SnO2 (Ama2) | DFT (PBEsol) | unit cell volume (Z = 8) 537.4 Å³ | volume per atom 22.39 Å³
Fe2MgO6Pd (R3, No. 146) | r²SCAN+U | cell volume (hexagonal axes, 30 atoms) 309.9 Å³
Cu3Ho4Pt (Pm, No. 6) | r2SCAN meta-GGA | unit-cell volume (8 atoms) 167.8 Å³
chalcopyrite AgGaS2 | PET-OMAD-S (machine-learned potential) | volume of the conventional unit cell 335.3 Å³ | number of atoms in the cell 16 | volume per atom 20.96 Å³
In2SSe (Imm2, No. 44) | PET-OMAD-S+D3(BJ) (machine-learned potential) | unit cell volume 836.1 Å³ | number of formula units Z 8
Bi2PoTe2 (R-3m, No. 166) | r²SCAN+rVV10 | conventional cell volume (hexagonal axes) 536.6 Å³ | number of atoms in the cell 15 | volume per atom 35.77 Å³
honeycomb IrNa2O3 | DFT (PBEsol) | cell volume 271.6 Å³ | number of formula units Z 4
RuB2 (Pmmn) | DFT-LDA | unit cell volume 52.38 Å³ | number of formula units Z 2 | volume per atom 8.730 Å³